Ge(111)–ReSi interface by r2SCAN with HSE06 band edges → Schottky barrier Φ_n 0.631 eV, Schottky barrier Φ_p 0.0218 eV
NiCuZn2 [Fm-3m] by DFT (r2SCAN) → C_abs/V of a small sphere in water (400–700 nm) 26 μm²/μm³, C_abs/V of a small sphere in water (700–1350 nm) 3.7 μm²/μm³